| Formula | Symmetry | Functional | Result |
|---|---|---|---|
| LaAl2SnSi | Cmcm, orthorhombic | HSE12s+SOC | volume of the unit cell 442.1 Å³; number of formula units Z 4 |
| LiGeBO3 | P-1, triclinic | DFT-r2SCAN | cell volume (Z = 2) 145.0 Å³ |
| Sc3Sb5O12 | I-43m, cubic | DFT-r2SCAN | cell volume 1134 Å³; number of formula units Z 4 |
| Cs2SiSe4 | C2/m | r2SCAN+rVV10 | unit cell volume (28 atoms) 977.2 Å³ |
| In2GaAs3 | P3m1, trigonal | DFT-PBEsol | volume of the conventional unit cell 158.4 Å³; number of atoms in the cell 6 |
| Ba3ZrF10 | Cmcm, orthorhombic | DFT-r2SCAN | volume of the conventional unit cell (Z = 4) 891.0 Å³ |
| ScCoPdAl | F-43m, cubic | SevenNet-l3i5 (machine-learned potential) | volume of the conventional unit cell (16 atoms) 239.8 Å³ |
| cesium perchlorate | F-43m, cubic | DFT-r2SCAN | unit-cell volume 573.6 Å³; number of formula units Z 4 |
| La2YAl3O9 | P-3m1, trigonal | SevenNet-0 (machine-learned potential) | unit-cell volume 162.2 Å³; number of formula units Z 1 |
| Ca2CuZn2P3 | P63/mmc, hexagonal | r2SCAN+rVV10 | cell volume V (Z = 2) 296.3 Å³ |
| ScCoSi2 | R-3m, rhombohedral | DFT-r2SCAN | volume of the conventional unit cell (hexagonal axes, 12 atoms) 174.5 Å³ |
| HfPt3Te8 | C2/m, monoclinic | PBE+D3(BJ) | unit cell volume 621.2 Å³; number of atoms in the cell 24 |
| indium telluride chloride | C2/m, monoclinic | r2SCAN+rVV10 | volume of the conventional unit cell (12 atoms) 361.6 Å³ |
| W2Cr7Os3C8 | P-6m2, hexagonal | DFT-r2SCAN | cell volume 194.6 Å³; number of formula units Z 1 |
| K15In7Ir8O30 | C2/m, monoclinic | DFT-r2SCAN | unit cell volume 1633 Å³; number of formula units Z 2 |
| TiNiIrSn | I-4m2, tetragonal | AM05 | volume of the unit cell 118.4 Å³; number of formula units Z 2; volume per atom 14.80 Å³ |